Computed values

PBEsol+DMFT run on V3NiS6 (R-3) finished: Sommerfeld coefficient γ = 58.09 mJ/(mol K²)
r2SCAN run on PtCuSb (Cmce, No. 64) finished: energy above hull (E_hull) = 102 meV atom⁻¹, atomisation energy per atom = 4.29 eV/atom, total DOS at the Fermi energy = 0.34 per eV per atom, bare Sommerfeld coefficient = 2.43 mJ/(mol K²), ρ = 11.96 g/cm3, energy of formation including the spin-orbit interaction = -0.223 eV/atom
PBEsol+DMFT run on Co2In3 (P-3m1, No. 164), (10-10) slab, 11.3 Å thick layer finished: Sommerfeld coefficient γ = 29.640 mJ/(mol K²)
r2SCAN run on BaZn3As3 (Pm-3n, No. 223) finished: energy above hull (E_hull) = 58 meV atom⁻¹, atomisation energy per atom = 2.76 eV/atom, total DOS at the Fermi energy = 0.14 per eV per atom, bare Sommerfeld coefficient = 2.31 mJ/(mol K²), ρ = 5.56 g/cm3
PET-MAD, harmonic, on a structure that the potential relaxed and DFT didn't run on WAl2As4 (P21, No. 4) finished: MLIP ratio of the top to the bottom of the first phonon gap (1 if gapless) = 1.03, MLIP zero-point energy E_ZPE = 39.4 meV atom⁻¹, vibrational entropy at 298 K from a machine-learning potential = 200.2 J/(mol K)
first-order quasi-harmonic phonons in HSE06 (with r²SCAN's k-mesh correction) run on AlB2 (P6/mmm) finished: coefficient of linear thermal expansion αL at 300 K, averaged over directions (HSE06 hybrid functional) = 9.4 ppm/°C, mean linear thermal expansion coefficient from 300 to 1000 K calculated with HSE06 = 11.9 ppm/°C, HSE06 Grüneisen parameter γ at 300 K = 1.676, HSE06 thermal pressure coefficient at 300 K = 5.16 MPa/K, HSE06 bulk modulus (Reuss average) at 300 K = 181.0 GPa, heat capacity at constant pressure at 300 K by HSE06 = 48.3 J/(mol K) [measured: bulk modulus = 170 GPa, heat capacity = 43.64 J/(mol K) (298.15 K)]
r2SCAN run on CaCu8P4 (I4/m) finished: energy above hull (E_hull) = 59 meV atom⁻¹, atomisation energy per atom = 3.87 eV/atom, total DOS at the Fermi energy = 0.28 per eV per atom, bare Sommerfeld coefficient = 8.7 mJ/(mol K²), ρ = 5.90 g/cm3
r2SCAN run on HfNiSi (Pnma, No. 62) finished: CV at 50 K = 14.1 J/(mol K), CV at 100 K = 37.2 J/(mol K), CV at 200 K = 59.1 J/(mol K), CV at 298 K = 66.6 J/(mol K), CV at 600 K = 72.6 J/(mol K), CV at 1000 K = 74.1 J/(mol K)
r2SCAN run on SrIr3Si2 (P6/mmm, No. 191) finished: energy above hull (E_hull) = 21 meV atom⁻¹, atomisation energy per atom = 6.24 eV/atom, total DOS at the Fermi energy = 0.32 per eV per atom, bare Sommerfeld coefficient = 4.56 mJ/(mol K²), ρ = 11.87 g/cm3, energy of formation including the spin-orbit interaction = -0.798 eV/atom
PBEsol+DMFT run on A15 V3Ga, biaxial ε∥ = -1.5%, (001) plane finished: Sommerfeld coefficient γ = 20.076 mJ/(mol K²) [measured: unstrained V3Ga (Pm-3n): Sommerfeld coefficient = 96.8 mJ/(mol K²)]
r2SCAN run on Nb6RhPt (Pm-3, No. 200) finished: energy above hull (E_hull) = 0.0 meV atom⁻¹, atomisation energy per atom = 6.60 eV/atom, total DOS at the Fermi energy = 0.87 per eV per atom, bare Sommerfeld coefficient = 16.48 mJ/(mol K²), ρ = 10.34 g/cm3, energy of formation including the spin-orbit interaction = -0.395 eV/atom
r2SCAN run on Sr2Cu4GeAs3 (P-4m2) finished: energy above hull (E_hull) = 14 meV atom⁻¹, atomisation energy per atom = 3.74 eV/atom, total DOS at the Fermi energy = 0.32 per eV per atom, bare Sommerfeld coefficient = 7.4 mJ/(mol K²), ρ = 6.53 g/cm3
PBEsol+DMFT run on NiGe2P3 (Cm), on the lattice of NiSi2P3 finished: Sommerfeld coefficient γ = 4.518 mJ/(mol K²)
r2SCAN run on La3Rh4Sn13 (Pm-3n) finished: energy above hull (E_hull) = 0.0 meV atom⁻¹, atomisation energy per atom = 4.41 eV/atom, total DOS at the Fermi energy = 0.30 per eV per atom, bare Sommerfeld coefficient = 14.0 mJ/(mol K²), ρ = 8.35 g/cm3, energy of formation including the spin-orbit interaction = -0.614 eV/atom
r²SCAN+rVV10 run on La6As4P (Cmcm, No. 63) finished: energy above hull (E_hull) = 44 meV atom⁻¹, atomisation energy per atom = 5.37 eV/atom, total DOS at the Fermi energy = 0.41 per eV per atom, bare Sommerfeld coefficient = 10.8 mJ/(mol K²), ρ = 5.86 g/cm3
r2SCAN run on Ta6Ru5Rh (C2/m, No. 12) finished: energy above hull (E_hull) = 16 meV atom⁻¹, atomisation energy per atom = 7.48 eV/atom, total DOS at the Fermi energy = 0.49 per eV per atom, bare Sommerfeld coefficient = 13.8 mJ/(mol K²), ρ = 14.89 g/cm3, energy of formation including the spin-orbit interaction = -0.436 eV/atom